crystal & symmetry & system & method & result \\
\hline
Y3MgSc3Se8 & R-3m & - & DFT-r2SCAN & energy above hull 24 meV/atom; cohesive energy 5.02 eV/atom; states at Fermi level 0.29 per eV per atom; unenhanced Sommerfeld coefficient 10.2 mJ/(mol K²); density 5.03 g/cm³ \\
Cu$_5$Pt$_6$Mn & P2/m & - & DFT-r2SCAN & energy above hull 16 meV/atom; cohesive energy 5.00 eV/atom; states at Fermi level 0.49 per eV per atom; unenhanced Sommerfeld coefficient 13.9 mJ/(mol K²); density 15.62 g/cm³; formation energy with spin-orbit coupling -0.254 eV/atom \\
V2IrC & R3m & - & DFT-r2SCAN & energy above hull 28 meV/atom; cohesive energy 6.62 eV/atom; states at Fermi level 0.43 per eV per atom; unenhanced Sommerfeld coefficient 4.00 mJ/(mol K²); density 11.16 g/cm³; formation energy with spin-orbit coupling -0.604 eV/atom \\
keithconnite (Pd$_{20}$Te$_7$) & - & - & DFT-r2SCAN & vibrational entropy (50 K) 208 J/(mol K); vibrational entropy (100 K) 516 J/(mol K); vibrational entropy (200 K) 929 J/(mol K); vibrational entropy (298 K) 1188 J/(mol K); vibrational entropy (600 K) 1652 J/(mol K); vibrational entropy (1000 K) 1995 J/(mol K) \\
Rh$_4$Ba$_2$Si$_5$ & Cmcm & - & DFT-r2SCAN & energy above hull 65 meV/atom; cohesive energy 5.28 eV/atom; states at Fermi level 0.18 per eV per atom; unenhanced Sommerfeld coefficient 4.7 mJ/(mol K²); density 6.59 g/cm³ \\
TaCoNiAl & F-43m & - & PBEsol+DMFT & electronic heat capacity coefficient γ 12.592 mJ/(mol K²) \\
Cu$_4$AgCo$_3$ & Cm & +3.38% shear strain between [100] and [010] & PBEsol+DMFT & electronic heat capacity coefficient γ 138.56 mJ/(mol K²) \\
Zr$_3$O & R32 & - & DFT-r2SCAN & heat capacity at constant pressure at 300 K 91.2 J/(mol K); specific heat at 300 K 0.315 J/(g K); electrons part of heat capacity 1.6 J/(mol K) \\